First-principles data

Sr2GaSi3 [#156] | GGA-PBEsol | density 4.04 g/cm³ | states at Fermi level 0.36 per eV per atom
NbMo3Re3 [#187] | r2SCAN+rVV10 | density 13.99 g/cm³ | energy above competing phases 117 meV/atom | cohesive energy 6.97 eV/atom | states at Fermi level 0.86 per eV per atom
In2Al3Ga3N2As6 [#5] | GGA-PBE | density 4.853 g/cm³ | mean distance to the nearest neighbour 2.233 Å | lattice constant a 7.913 Å | lattice constant b 11.04 Å | lattice constant c 7.816 Å | β of the conventional cell 90.00 °
Li4HI3 [#221] | GGA-PBEsol | density 3.666 g/cm³ | mean distance to the nearest neighbour 2.851 Å | lattice constant a 5.703 Å | mean distance from H to its 6 nearest neighbours 2.851 Å | mean distance from I to its 6 nearest neighbours 2.851 Å
Ba2IrB [#64] | r2SCAN meta-GGA | density 6.63 g/cm³ | cohesive energy 4.70 eV/atom | states at Fermi level 0.72 per eV per atom
La2LuNiO6 [P21/c] | r2SCAN meta-GGA | density 7.78 g/cm³ | energy above competing phases 75 meV/atom | cohesive energy 6.45 eV/atom
RbNiCl3 [P63/mmc] | GGA-PBE | density 3.20 g/cm³ | energy above competing phases -29 meV/atom | cohesive energy 3.19 eV/atom
Cs2Zn3Nb2S9 [#1] | r2SCAN meta-GGA | density 3.32 g/cm³ | energy above competing phases 72 meV/atom
K2Sn(OH)6 [R-3] | GGA-PBE | density 2.99 g/cm³ | energy above competing phases -28 meV/atom | cohesive energy 3.82 eV/atom; vs measured: density = 3.2 g/cm³ (trigonal)
TiS2 [R-3m] | r2SCAN+D4 | density 2.90 g/cm³ | energy above competing phases 22 meV/atom; vs measured: TiS2 (P-3m1): density = 3.28 g/cm³
Rb2FeF4 [#139] | GGA-PBEsol | density 4.21 g/cm³
RbAc2CuSe4 [#63] | r2SCAN+rVV10 | density 6.10 g/cm³ | energy above competing phases 32 meV/atom | cohesive energy 4.74 eV/atom
PaAsTe [#139] | r2SCAN+rVV10 | density 9.54 g/cm³ | energy above competing phases -4 meV/atom | cohesive energy 5.20 eV/atom | states at Fermi level 0.74 per eV per atom
Li4Ru [I4/mmm] | r2SCAN meta-GGA | density 3.04 g/cm³ | energy above competing phases 535 meV/atom | cohesive energy 1.98 eV/atom | states at Fermi level 0.37 per eV per atom
ilmenite-type NiMnO3 [#148] | r2SCAN+rVV10 | density 5.83 g/cm³ | energy above competing phases -59 meV/atom | cohesive energy 5.19 eV/atom
cuprous azide [#141] | r2SCAN meta-GGA | density 3.48 g/cm³ | energy above competing phases 615 meV/atom | cohesive energy 3.96 eV/atom; vs measured: CuN3 (I41/a): density = 3.26 g/cm³
copper(I) antimonide [#63] | GGA-PBEsol | density 8.90 g/cm³ | states at Fermi level 0.34 per eV per atom
RbHTe [#129] | r2SCAN+rVV10 | density 3.83 g/cm³ | cohesive energy 2.50 eV/atom
Ti3TaAl4 [#139] | GGA-PBE | density 5.50 g/cm³ | energy above competing phases 17 meV/atom | cohesive energy 5.08 eV/atom | states at Fermi level 0.76 per eV per atom
ZnAl2Se2S2 [#115] | r2SCAN+rVV10 | density 3.54 g/cm³ | cohesive energy 3.90 eV/atom
Sr2GaNbO6 [R-3] | r2SCAN meta-GGA | density 5.87 g/cm³ | energy above competing phases -28 meV/atom | cohesive energy 5.97 eV/atom
Ca4I3Cl5 [#146] | r2SCAN meta-GGA | density 3.27 g/cm³ | energy above competing phases 53 meV/atom | cohesive energy 3.91 eV/atom
Li2InSb [#225] | r2SCAN+rVV10 | density 5.03 g/cm³ | energy above competing phases 87 meV/atom | cohesive energy 2.60 eV/atom | states at Fermi level 0.02 per eV per atom
RhPtSi [#62] | r2SCAN meta-GGA | density 13.00 g/cm³ | cohesive energy 6.00 eV/atom | states at Fermi level 0.59 per eV per atom